First-principles data

## Cu2Ga2Te3S [C2]
PET-OMat-S (machine-learned potential) results
volume of the conventional unit cell: 410.5 Å³
number of formula units Z: 2